First-principles data

r2SCAN+U run on grattarolaite (Fe3O7P) finished: average potential for lithium uptake down to 1.5 V = 2.18 V, capacity for lithium uptake on discharge to 1.5 V = 583 mAh/g, ΔV/V0 after Li uptake to a lower cutoff of 1.5 V = 37 %, maximum relative contribution of iron reduction to the capacity = 100 %